DFT results

| crystal | space group | method | remark | ΔEf [eV per atom] |
|---|---|---|---|---|
| rhombohedral magnesium titanium niobium nitride Mg4TiNb3N8 | R-3m | DFT (r2SCAN) | - | -1.3 |
| tetragonal intermetallic FeCo3Al2 | P4/mmm | r²SCAN-L | doubtful: it includes the strain energy of another functional's geometry | -0.4 |
| NbTaCu2Al4 | C2 | MACE-MPA-0 (machine-learned potential) | - | -0.2 |
| Cs2Li2NbTe4 | C222 | r²SCAN+rVV10 | - | -1.0 |
| BaCuTaS4 | P21/m | r²SCAN+rVV10 | - | -1.3 |
| monoclinic Na2SbBr5 | C2 | r²SCAN+rVV10 | - | -1.2 |
| trigonal lithium iron scandium telluride Li2Fe3ScTe6 | P-31m | DFT (r2SCAN) | - | -0.6 |
| tetragonal intermetallic Ta4Cr | I4/m | hybrid DFT (HSE06) | - | 0.2 |
| hexagonal ordered Hf3Al0.5Ga0.5 | P-6m2 | DFT-PBEsol | - | -0.2 |
| tetragonal intermetallic YZn2Ga2 | P4/nmm | SevenNet-0 (machine-learned potential) | - | -0.4 |
| HfPt2Ag | P4/mmm | PET-OMat-S (machine-learned potential) | - | -0.8 |
| tetragonal strontium gold germanide SrAuGe3 | I4mm | SevenNet-0 (machine-learned potential) | - | -0.4 |